Calculated properties

| crystal | space group | case | method | remark | surface energy [J/m²] |
|---|---|---|---|---|---|
| Pb4SSe2Te | C2/m, No. 12 | (001) face, 21.3 Å film | GGA-PBEsol | - | 0.49 |
| AgSnCrSe3 | Cmcm, No. 63 | (010) face, 21.5 Å film | r²SCAN | - | 0.22 |
| V5Ge3 | I4/mcm, No. 140 | (101) face | r2SCAN+rVV10 | - | 2.08 |
| YGaO3 | C2/c | (100) surface, ending in Ga over O and 2 O | r²SCAN | - | 1.32 |
| La2BeGeSiB | P63mc, No. 186 | (10-12) face | GGA-PBEsol | - | 1.38 |
| Ti8Fe16AlSi7 | Fm-3m | (210) surface, no spin | r²SCAN | - | 3.32 |
| Hf3SnO8 | P1, No. 1 | (-111) face | r²SCAN | - | 1.38 |
| InGe2Sb | I-42d | (101) surface | r2SCAN+rVV10 | - | 0.76 |
| In2GeSe4 | C2/m, No. 12 | (100) face, terminated by half a layer of Ge, with Se beneath | r2SCAN+rVV10 | - | 0.28 |
| RaAlSi5O2N7 | P1, No. 1 | (021) face | r²SCAN | may be polar | 2.09 |
| Zr2WOs3 | R-3m, No. 166 | (10-11) face | r²SCAN | - | 2.79 |
| Nb4AgSnC2 | P-6m2 | (11-20) surface, 7.9 Å film | r2SCAN+D3(BJ) | - | 2.51 |